amorphous Hf50Ti22Zr18Si10 oxide by r²SCAN+rVV10 (remark: a learned potential made the glass) → mass density 6.904 g/cm³, Young's modulus 125.051 GPa, cation coordination number (mean) 6.010, average nearest-neighbor bond length 2.047 Å, ΔEf -3.533 eV per atom
W3B [Cmcm], (041) surface by DFT (r2SCAN) → γ_surf 3.33 J m-2
monoclinic BaTi₅O₁₁ [#14], (111̄) facet by r²SCAN+rVV10 → γ_surf 1.14 J m-2
KNaNpCl6 [P-31c] by r²SCAN+rVV10 → effective valence band density of states (300 K) 1.8e+21 per cm³, energy separation to the next valence band of the same spin 0.00 eV, depth of the opposite-spin valence-band top below the VBM 1.18 eV